DFT results

Formula	Space group	Theory	Result
monoclinic Sn2Ge	C2/m	DFT (r2SCAN)	volume of the unit cell (12 atoms) 370.6 Å³
rhombohedral HfNCl	R-3m	PBE+D3(BJ)	volume of the unit cell (hexagonal axes, 18 atoms) 303.2 Å³